Calculated properties

DFT-LDA run on cubic TiC finished: cell volume = 77.14 Å³, number of atoms in the cell = 8
r²SCAN run on orthorhombic Ru6Si in No. 38 finished: cell volume = 373.0 Å³, number of formula units Z = 4, volume per atom = 13.32 Å³
OFR2 run on alpha-Ta5Si3 in No. 140 finished: cell volume = 499.8 Å³, number of atoms in the cell = 32
MACE-MPA-0 (machine-learned potential) run on cubic AlZrSr2O6 in No. 225 finished: cell volume (40 atoms) = 516.0 Å³
r²SCAN+U+rVV10 run on tetragonal BeI2 in No. 137 finished: cell volume = 187.3 Å³, number of formula units Z = 2, volume per atom = 31.22 Å³
PET-OMat-S (machine-learned potential) run on SrRh2 in Fd-3m finished: cell volume (Z = 8) = 467.6 Å³
PBE+D3 run on fluorite CeO2 finished: cell volume (Z = 4) = 161.4 Å³
r²SCAN run on tetragonal IrLaSi3 in No. 107 finished: cell volume (10 atoms) = 181.5 Å³
rigid-ion Morse (force field) run on Ba2ZrSnO6 in P4/mmm finished: cell volume (Z = 1) = 144.1 Å³
r²SCAN run on tetragonal ThAl2BeN4 in No. 121 finished: cell volume (16 atoms) = 189.3 Å³
r²SCAN run on V8Au in I4/mmm finished: cell volume (Z = 2) = 246.4 Å³
GGA-PBEsol run on orthorhombic Co2RuSi6 in No. 71 finished: cell volume (Z = 2) = 238.4 Å³, volume per atom = 13.25 Å³
r²SCAN+U run on orthorhombic MnGdLiO3 in No. 63 finished: cell volume (Z = 4) = 287.8 Å³, volume per atom = 11.99 Å³
r²SCAN run on Sm3BiO7 in Cmcm finished: cell volume (Z = 4) = 645.5 Å³, volume per atom = 14.67 Å³
HISS run on monoclinic Hf4N3 in No. 12 finished: cell volume (14 atoms) = 183.6 Å³
HSE run on CaO2 in C2/c finished: cell volume = 152.8 Å³, number of atoms in the cell = 12, volume per atom = 12.73 Å³
r²SCAN run on rhombohedral LaCa3P3 in No. 161 finished: cell volume (hexagonal axes, 42 atoms) = 1040 Å³
SCAN run on MnP-type PdGe finished: cell volume (8 atoms) = 126.6 Å³
GGA-PBE run on cubic AuRb in No. 221 finished: cell volume (2 atoms) = 74.03 Å³, volume per atom = 37.01 Å³
rev-vdW-DF2 run on cubic PbO in No. 216 finished: cell volume (Z = 4) = 177.5 Å³, volume per atom = 22.18 Å³
MACE-MPA-0 (machine-learned potential) run on rhombohedral LaBaTe2 in No. 166 finished: cell volume (hexagonal axes, Z = 3) = 457.6 Å³, volume per atom = 38.13 Å³
r²SCAN run on rhombohedral Pd4La3 in No. 148 finished: cell volume (hexagonal axes, Z = 6) = 986.6 Å³
GFN1-xTB (tight binding) run on hexagonal NbTi9 in No. 187 finished: cell volume = 172.1 Å³, number of atoms in the cell = 10
EAM (force field) run on PtNi2CuAl6 in P3m1 finished: cell volume = 158.1 Å³, number of formula units Z = 1, volume per atom = 15.81 Å³
PET-OMat-S (machine-learned potential) run on monoclinic Ni3Pt3Co2 in No. 8 finished: cell volume (16 atoms) = 206.8 Å³, volume per atom = 12.93 Å³
PET-OMat-S (machine-learned potential) run on orthorhombic Ga2AlCu2Sc in No. 66 finished: cell volume (24 atoms) = 379.7 Å³
GGA-PBEsol run on Ru4Pt2NiAl7 in P4mm finished: cell volume = 185.6 Å³, number of formula units Z = 1, volume per atom = 13.26 Å³
MACE-MPA-0 (machine-learned potential) run on CoNiCuSn in P21/m finished: cell volume = 106.6 Å³, number of formula units Z = 2
rev-vdW-DF2 run on WP2 in Cmce finished: cell volume = 185.5 Å³, number of formula units Z = 4, volume per atom = 15.46 Å³
optB86b-vdW run on cubic SnFeNbLi in No. 216 finished: cell volume (16 atoms) = 230.9 Å³
revTPSS run on tetragonal Pd2LaGe3 in No. 139 finished: cell volume = 462.7 Å³, number of atoms in the cell = 24
r²SCAN+rVV10 run on trigonal PtTiS2Te2 in No. 156 finished: cell volume (Z = 1) = 140.5 Å³